DFT results

| Compound | Space group | Theory | Result |
|---|---|---|---|
| Y3ScRh8 | R3m, rhombohedral | r2SCAN | electric field gradient Vzz at Sc -0.27 ×10²¹ V/m²; scandium electric field gradient (EFG) asymmetry parameter 0.00; absolute value of the nuclear quadrupole coupling constant of scandium 1.45 MHz; highest pure quadrupole resonance frequency of scandium 0.311 MHz |
| V3Mn2Al | P4mm, tetragonal | r2SCAN | electric field gradient Vzz at Al -0.49 ×10²¹ V/m²; aluminum electric field gradient (EFG) asymmetry parameter 0.00; absolute value of the nuclear quadrupole coupling constant of aluminum 1.75 MHz; highest pure quadrupole resonance frequency of aluminum 0.524 MHz |
| AlSi2Te6 | C2/c, monoclinic | r2SCAN+rVV10 | electric field gradient Vzz at Al 1.86 ×10²¹ V/m²; aluminum electric field gradient (EFG) asymmetry parameter 0.17; absolute value of the nuclear quadrupole coupling constant of aluminum 6.60 MHz; highest pure quadrupole resonance frequency of aluminum 1.97 MHz; electric field gradient Vzz at Si 0.69 ×10²¹ V/m²; silicon electric field gradient (EFG) asymmetry parameter 0.61 |
| EuAcPd4 | F-43m, cubic | r2SCAN | electric field gradient Vzz at Eu 0.00 ×10²¹ V/m²; electric field gradient Vzz at Ac 0.00 ×10²¹ V/m²; electric field gradient Vzz at Pd -12.3 ×10²¹ V/m²; palladium electric field gradient (EFG) asymmetry parameter 0.00; absolute value of the nuclear quadrupole coupling constant of palladium 196 MHz; highest pure quadrupole resonance frequency of palladium 58.8 MHz |